DFT results

r²SCAN+U run on YFe3(BO3)4 (space group P3121) finished: total spin moment per formula unit = 0.00 μB